KLi2Cu2As2 (R-3m) by DFT (r2SCAN) → volume 18.9 Å³/atom
Sc5Ge3 (P63/mcm) by hybrid DFT (HSE06) → volume 20.1 Å³/atom